| Formula | Space group | Case | Functional | Remark | Result |
|---|---|---|---|---|---|
| orthorhombic Ti13Fe3 | Amm2 | - | PBEsol+DMFT | doubtful: the cells may differ in a second way, such as a distortion that only some of them made, so their differences needn't come from the stated change | largest screened d-shell local moment in the paramagnetic phase 0.272 μB; mass enhancement factor 1.225 |
| hexagonal nickel cyanamide (NiCN2) | P63/mmc | - | PBEsol+DMFT | - | largest screened d-shell local moment in the paramagnetic phase 1.662 μB; largest equal-time local magnetic moment of any d shell 1.764 μB |
| Zr2VS4Se2 | P3m1 | - | PBEsol+DMFT | - | largest screened d-shell local moment in the paramagnetic phase 0.695 μB; largest equal-time local magnetic moment of any d shell 1.898 μB; mass enhancement factor 1.726 |
| monoclinic PdCr2Te4 | C2/m | - | PBEsol+DMFT | not the ground state | largest screened d-shell local moment in the paramagnetic phase 3.223 μB; largest equal-time local magnetic moment of any d shell 3.473 μB |
| rhombohedral Ti3TaNb3C7 | R3m | chlorine-on-carbon substitution (Cl_C) (site 5 of 7), 14.3% Cl doping | PBEsol+DMFT | - | largest screened d-shell local moment in the paramagnetic phase 0.109 μB; largest equal-time local magnetic moment of any d shell 1.705 μB |
| rhombohedral NbAgCoNi3 | R3m | - | PBEsol+DMFT | - | largest screened d-shell local moment in the paramagnetic phase 0.302 μB; largest equal-time local magnetic moment of any d shell 1.766 μB; mass enhancement factor 1.544 |
| hexagonal Y3MnAl3Ga2 | P-62m | - | PBEsol+DMFT | - | largest screened d-shell local moment in the paramagnetic phase 3.012 μB; largest equal-time local magnetic moment of any d shell 3.256 μB |
| monoclinic InCrO2 | C2/m | - | PBEsol+DMFT | - | largest screened d-shell local moment in the paramagnetic phase 2.922 μB; largest equal-time local magnetic moment of any d shell 3.064 μB |